VWSn (110) (I4/mmm, #139), 6.7 Å film by DFT-HSE06 (remark: doubtful) → work function 4.67 eV
ZrPdPt4 (C2/m, #12) by DFT-r2SCAN → quadrupole coupling size (Pd) 137 MHz, highest NQR line (Pd) 40.8 MHz